crystal  symmetry  theory  result
InTe$_{3}$V  P2$_{1}$/m  PET-OMat, harmonic, on a structure that the potential relaxed and DFT didn't  ratio of the lowest phonon gap's upper edge to its lower (1 if there is no gap) by a learned potential 1.21; zero-point energy by a learned potential 22.0 meV per atom; vibrational entropy at 298 K by a learned potential 215.5 J/(mol K)
MgCuSi  C2/m  r2SCAN  energy above hull 82 meV/atom; cohesive energy 3.54 eV/atom; states at Fermi level 0.23 per eV per atom; unenhanced Sommerfeld coefficient 1.62 mJ/(mol K²); density 4.20 g/cm³